compound; space group; system; theory; remark; result
C16H14N2O3S; P-1; -; DFT-HSE06; -; "calculated least direct gap 3.50 eV; calculated band gap with spin-orbit coupling 3.50 eV"
monolayer SnSe on TiN(110); -; -; r2SCAN+rVV10; the sheet didn't stay whole; "unrelaxed work of separation 3.224 J/m²; work function of the contact 3.053 eV; change of vacuum level on adding the sheet 1.601 eV"
(010)-oriented Ag1 P1 S1 surface; Pnma; outermost layer Ag1 P1 S1, subsurface Ag1 P1 S1; DFT-r2SCAN; -; tensile surface stress averaged over directions 0.7 N/m
B1 Hf4 In2 N1; P-3m1; -; DFT-r2SCAN; -; bulk modulus 130 GPa
inverse trirutile Cr2WO6; P42/mnm; -; r2SCAN+U; -; "elastic constant (C11) 304 GPa; elastic constant (C12) 217 GPa; elastic constant (C13) 154 GPa; elastic constant (C33) 452 GPa; elastic constant (C44) 122 GPa; elastic constant (C66) 235 GPa"
Co4 Hf1 Mg1; F-43m; -; DFT-r2SCAN; -; "permittivity at 633 nm (ε1) -7.1; permittivity at 633 nm (ε2) 22"
Ag1 F6 Pd1 Rh1; P42nm; -; r2SCAN shifted to the HSE06 gap; -; "refractive index at 589 nm (across c) 3.09; refractive index at 589 nm (along c) 2.87"
As2TeSe2; R3m; -; r2SCAN + spin-orbit coupling; The undoped crystal's own electrons and holes change the coefficient by 10 μV/K or more up to 10¹⁸ per cm³ at 600 K and up to 10¹⁹ at 900 K, and the second set's often at heavier doping and lower temperature too. Those values, of which some even have their sign reversed, hang on the gap, and on giving electrons and holes the same relaxation time. r2SCAN usually makes a gap too narrow. HSE06 gives these bands a gap of 0.69 eV; "undoped Seebeck coefficient with scattering by density of states (300 K) -770 μV/K; undoped Seebeck coefficient with scattering by density of states (600 K) -381 μV/K; undoped Seebeck coefficient with scattering by density of states (900 K) -253 μV/K"
ZrTiC; C2/m; -; DFT-r2SCAN; -; "quadrupole coupling size (Ti) 6.81 MHz; highest NQR line (Ti) 1.39 MHz; field gradient Vzz (C) 0.60 ×10²¹ V/m²; field gradient's asymmetry (C) 0.00"
Al2 Ba3 Rh3; P-62m; -; vdW-DF3-opt2; -; magnetic moment 0.0 μB per atom
RuZnSn4; I4/mcm; -; DFT-HSE06; doubtful; density of states within about 0.4 eV of the Fermi level 0.222 states/eV per atom
KCe(SO4)2; P-1; -; DFT-HSE06; -; sizes of the largest moments within atomic spheres (Ce) 0.95 μB